DFT results

Q: What does r2SCAN give for Bi2MoO6 (space group Pca21)?
A: The phonon frequency ω of the mode with the highest Raman intensity is 810 cm^-1, the area % of the strongest Raman peak is 14, the scattering efficiency of the strongest Raman line is 620 ×10⁻⁹ per cm per sr, the total Raman scattering efficiency is 4500 ×10⁻⁹ per cm per sr and the average high-frequency dielectric constant ε$_∞$ is 5.82.